Calculated properties

We ran HSE06+D3 on C16H8F4I2N2O2 (P-1) and found that its cell volume V is 440.0 Å³ and its number of formula units Z is 1.